Calculated properties

With r2SCAN, we obtain for tetragonal BaYGa$_2$ (P4/mmm) an interband ε$_2$ at 0.5 eV of 22, an interband ε$_2$ at 0.75 eV of 15, an interband ε$_2$ at 1 eV of 15, an interband ε$_2$ at 1.25 eV of 18, an interband ε$_2$ at 1.5 eV of 21 and an interband ε$_2$ at 2 eV of 24. With r2SCAN + spin-orbit coupling, we obtain for CaSeO4 (P6422) a spin-splitting energy ΔE (VB) of 0.00 meV and a conduction-electron spin splitting of 0.00 meV.